First-principles data

Na3Mg4InSi8O22F2 in P1 / DFT (r2SCAN) / volume of the conventional unit cell: 458.0 Å³ / number of formula units Z: 1
Cu2Al3 in P-3m1 / EAM (force field) / volume of the conventional unit cell (Z = 1): 68.62 Å³
rocksalt SnAs / DFT-PBE / volume of the conventional unit cell: 200.2 Å³ / number of atoms in the cell: 8
Mg2CuAl in Amm2 / r2SCAN+SOC / volume of the conventional unit cell (Z = 2): 139.6 Å³ / volume per atom: 17.45 Å³
LaHf2Ga2 in I4/mmm / MS-PBEl / volume of the conventional unit cell (Z = 2): 228.8 Å³
V2O5 in P4/n / PBE0 / volume of the conventional unit cell: 195.2 Å³ / number of formula units Z: 2 / volume per atom: 13.94 Å³
ZnBr2 in I4_1/acd / hybrid DFT (HSE06) (remark: it relaxed far from the starting structure) / volume of the conventional unit cell (96 atoms): 3366 Å³
HfAsP in P4/nmm / DFT-PBEsol / volume of the conventional unit cell: 101.7 Å³ / number of formula units Z: 2
Si2TeS3 in Cm / optPBE-vdW / volume of the conventional unit cell: 350.3 Å³ / number of formula units Z: 2
Cs3AgAu2Sb2 in C2/m / hybrid DFT (HSE06) / volume of the conventional unit cell: 616.3 Å³ / number of atoms in the cell: 16
LaGeBi2 in P4/mmm / PET-OMat-S (machine-learned potential) / volume of the conventional unit cell: 114.6 Å³ / number of atoms in the cell: 4 / volume per atom: 28.66 Å³
Cu2NiAl3 in P4/mmm / DFT-PBEsol / volume of the conventional unit cell: 74.78 Å³ / number of atoms in the cell: 6
Lu2AsSb in R-3m / SevenNet-l3i5 (machine-learned potential) / volume of the conventional unit cell (hexagonal axes): 309.5 Å³ / number of formula units Z: 3
V3Si4O10F2 in C2/m / r2SCAN+rVV10 / volume of the conventional unit cell: 452.2 Å³ / number of formula units Z: 2
CsRb3Li2Sb2 in Pm / DFT (r2SCAN) / volume of the conventional unit cell: 325.9 Å³ / number of atoms in the cell: 8
SrFeN2 in P-1 / r2SCAN+rVV10 / volume of the conventional unit cell (16 atoms): 225.8 Å³